1. WMoNb$_2$S$_6$Se$_2$ (P1, no. 1): r2SCAN+D3(BJ) cell volume 229.9 Å³, number of formula units Z 1
2. ordered Zr$_{0.25}$Ti$_{0.75}$N (C2/m, no. 12): PET-OMat-S (machine-learned potential) unit cell volume (16 atoms) 164.8 Å³, volume per atom 10.30 Å³
3. Ge$_6$SiO$_8$ (P6$_3$mc, no. 186): DFT (r2SCAN) unit cell volume (Z = 2) 483.0 Å³, volume per atom 16.10 Å³
4. Li$_6$CSe (P$\bar{6}$m2, no. 187): DFT (PBEsol) conventional cell volume (8 atoms) 104.0 Å³, volume per atom 13.00 Å³
5. Ga$_2$Mg$_2$S$_5$ (P$\bar{3}$m1, no. 164): optB88-vdW unit cell volume (9 atoms) 183.0 Å³
6. Pb2SeTe (P4/nmm): DFT (PBEsol) unit cell volume (8 atoms) 247.9 Å³, volume per atom 30.99 Å³
7. InMn$_2$Cs$_3$Br$_9$ (P$\bar{3}$m1, no. 164): r2SCAN+U+rVV10 cell volume (15 atoms) 488.0 Å³
8. Zn$_3$Ni$_4$Mn$_2$ (C2/m, no. 12): DFT (PBEsol) unit cell volume (Z = 2) 208.8 Å³, volume per atom 11.60 Å³